Simulation summary

TiCuSi2 [P4/nmm]
functional: DFT-r2SCAN
total spin moment per formula unit: 0.00 μB

PbMg8Si7F48 [R-3, #148]
functional: DFT-r2SCAN
total spin moment per formula unit: 0.00 μB

RuIr3Co [C2/m, #12]
functional: DFT-PBEsol
total spin moment per formula unit: 1.72 μB

LiHf2O3(BO3) [Pc, #7]
functional: DFT-r2SCAN
total spin moment per formula unit: 0.00 μB

InIr2O6 [P21/m, #11]
functional: SCAN
total spin moment per formula unit: 0.00 μB

RbBiAl2O6 [C2/m, #12]
functional: r2SCAN+rVV10
total spin moment per formula unit: 0.00 μB

Cd(VO)2(PO4)2 [P21/c, #14]
functional: r2SCAN+U
remark: the magnetic order is undecided
total spin moment per formula unit: 2.00 μB

Rb2MnBr6 [Fm-3m, #225]
functional: r2SCAN+U
total spin moment per formula unit: 0.00 μB